First-principles data

Calculations on TbCl₂F (C2/c) with DFT-r2SCAN yield a shear modulus of 25.6 GPa, a Young's modulus of 67.7 GPa, a Poisson ratio of 0.32, a density of 4.99 g/cm³, a hydrostatic bulk modulus of 59.8 GPa and a universal anisotropy index of 2.5.

With r2SCAN+U, we obtain for CsCoF₃ (C2/m) a rms displacement along one axis at 0 K (Cs) of 0.044 Å, a rms displacement along one axis at 0 K (Co) of 0.043 Å and a rms displacement along one axis at 0 K (F) of 0.067 Å.

Calculations on Zr₂NiAu (P4mm) with DFT-HSE06 yield a calculated band gap of 0.0 eV.

With DFT-r2SCAN, we obtain for GeV₄Se₄S₄ (F4̄3m) a band centre from the Fermi level (filled shells, Se 4p) of -3.34 eV, an electrons per atom (filled shells, S 3p) of 4.6 and a band centre from the Fermi level (filled shells, S 3p) of -4.08 eV.

Calculations on CuPt-ordered Ga₂AsP with r2SCAN, without spin-orbit coupling, averaged at 300 K, over all directions yield a mean hole mass of 0.35 mₑ.

With r2SCAN+rVV10 with HSE06 band edges, we obtain for interstitial calcium (Caᵢ) in SrCa₂Te₃ (Immm) (remark: further charges may be stable) a transition level above valence band (+2/+1) of 2.18 eV, a transition level below conduction band (+2/+1) of 0.15 eV, a transition level above valence band (+1/0) of 2.29 eV and a transition level below conduction band (+1/0) of 0.04 eV.

With rVV10, we obtain for InSnGaF₆ (P3) a lowest optical phonon at the zone centre (negative if imaginary) of 59.49 cm⁻¹.

With r2SCAN + spin-orbit coupling, we obtain for TiTeSe₄ (Imma) (remark: The undoped crystal's own electrons and holes change the coefficient by 10 μV/K or more up to 10¹⁸ per cm³ at 300 K, up to 10¹⁹ at 600 K and up to 10²⁰ at 900 K, and the second set's often at heavier doping and lower temperature too. Those values hang on the gap, and on giving electrons and holes the same relaxation time. r2SCAN usually makes a gap too narrow. HSE06 gives these bands a gap of 0.45 eV) a undoped Seebeck coefficient with scattering by density of states (300 K) of 264 μV/K, a undoped Seebeck coefficient with scattering by density of states (600 K) of 125 μV/K and a undoped Seebeck coefficient with scattering by density of states (900 K) of 80 μV/K.

With DFT-r2SCAN, we obtain for Mg₈Pd₂Bi (C2/m) an electrons per atom (filled shells, Pd 4d) of 9.7, a band centre from the Fermi level (filled shells, Pd 4d) of -3.43 eV, an electrons per atom (filled shells, Bi 6s) of 1.9, a band centre from the Fermi level (filled shells, Bi 6s) of -11.42 eV, an electrons per atom (filled shells, Bi 6p) of 4.8 and a band centre from the Fermi level (filled shells, Bi 6p) of -3.00 eV.

Calculations on MgPt₆Bi (P4/mmm) with DFT-r2SCAN yield a permittivity at 633 nm (ε1) of 5.9 and a permittivity at 633 nm (ε2) of 34.

With DFT-r2SCAN, we obtain for BaZn₃Sn₄O₁₂ (Im3̄) a rms displacement along one axis at 0 K (Ba) of 0.031 Å, a rms displacement along one axis at 0 K (Zn) of 0.047 Å, a rms displacement along one axis at 0 K (Sn) of 0.029 Å and a rms displacement along one axis at 0 K (O) of 0.055 Å.

Calculations on Ni₅Ir₄ (I4/mmm) with DFT-r2SCAN yield a shear modulus of 131 GPa, a Young's modulus of 338 GPa, a Poisson ratio of 0.29, a density of 15.9 g/cm³, a hydrostatic bulk modulus of 261 GPa and a universal anisotropy index of 0.51.

Calculations on Ba₂PmSbO₆ (Fm3̄m) with DFT-r2SCAN yield a distance to the next valence band of 0.00 eV.

Calculations on LuGeO3Cl (C2/m) with DFT-r2SCAN yield an electron effective mass of 0.51 m_e.

With HSE06+D3, we obtain for titanium(II) bromide (TiBr₂) (R3m) (same cell size and shape as TiCl₂) a calculated smallest direct gap of 1.749 eV.

Calculations on TaNi₄Cu (F4̄3m) with PBEsol+DMFT yield a largest lasting moment of a d shell in the paramagnet of 0.078 μB and a largest instantaneous moment of a d shell of 1.020 μB.

Calculations on BeZn₃S₄ (P4̄m2) with DFT-r2SCAN (remark: without LO-TO splitting) yield a highest zone-center phonon of 564 cm-1.

Calculations on La₅B₃O₁₃ (P6₃/m) with DFT-r2SCAN yield a formation energy of -3.2 eV/atom.

With DFT-HSE06, we obtain for four-layer Aurivillius SBTi (Cmc2₁) a calculated band gap of 4.1 eV.

With DFT-HSE06, we obtain for the (001) surface of Cu2InGaTe4 (I-4) (ending in half a plane of CuIn over 2 Te, from the bulk band edges) a surface electron affinity of 3.6 eV.

Calculations on C₆H₁₁NO₃ (P2₁) with r2SCAN+rVV10 shifted to the HSE06 gap yield an onset of direct absorption at 1 per μm of 7.03 eV, a calculated onset above band gap of 0.09 eV, an onset of direct absorption at 10 per μm of 7.52 eV, a direct absorption at 589 nm of 0.00 per μm and an efficiency of an ideal solar cell 0.5 μm thick by direct absorption of 0.0 %.

Calculations on Sc₂MgRh₃ (P4/mmm) with DFT-r2SCAN yield an absorption of a small sphere in water (400 to 700 nm) of 23 μm²/μm³ and an absorption of a small sphere in water (700 to 1350 nm) of 5.1 μm²/μm³.

Calculations on melt-quenched amorphous Zn₃₇.₅Al₁₀O₅₂.₅ with DFT-r2SCAN (remark: a learned potential made the glass) yield a static dielectric constant of 10.937.

Calculations on Zn₂Pt₂O₇ (Fd3̄m) with DFT-HSE06 yield a calculated gap of one spin of 3.96 eV.